DFT results

r2SCAN+rVV10 gives Cs2TcI2Br4 (space group I4/mmm) an AFM ordering temperature (T<sub>N</sub>) of 32 K, a MFA critical temperature T<sub>c</sub> of 43 K, a Weiss temperature of -58 K, a magnon energy bandwidth of 8.7 meV, a largest spin-wave velocity of 7.0 km s⁻¹ and a spin-wave velocity along the slowest direction of 4.4 km s⁻¹. r2SCAN meta-GGA gives orthorhombic Fe<sub>2</sub>RhPd<sub>3</sub> (space group Cmmm) a first-neighbor distance r(Fe–Rh) of 2.60 Å, a first-neighbor distance r(Fe–Pd) of 2.68 Å and a Pd–Pd nearest-neighbor distance of 2.70 Å. r2SCAN meta-GGA gives orthorhombic LaRhAl<sub>4</sub> (space group Pmma) an interband ε<sub>2</sub> at 0.5 eV of 20, an interband ε<sub>2</sub> at 0.75 eV of 22, an interband ε<sub>2</sub> at 1 eV of 26, an interband ε<sub>2</sub> at 1.25 eV of 34, an interband ε<sub>2</sub> at 1.5 eV of 37 and an interband ε<sub>2</sub> at 2 eV of 29. r2SCAN meta-GGA gives Eu2PdSi3 (space group P6/mmm) an interband ε<sub>2</sub> at 0.5 eV of 44, an interband ε<sub>2</sub> at 0.75 eV of 29, an interband ε<sub>2</sub> at 1 eV of 16, an interband ε<sub>2</sub> at 1.25 eV of 13, an interband ε<sub>2</sub> at 1.5 eV of 14 and an interband ε<sub>2</sub> at 2 eV of 13.